Simulation summary

* monoclinic Cs₂SbF₈ (C2/m, No. 12): r2SCAN unit-cell volume (Z = 2) 516.3 Å³, volume per atom 23.47 Å³
* rhombohedral FeV₃Si₄ (R3, No. 146): PBE unit-cell volume (hexagonal axes, Z = 3) 307.7 Å³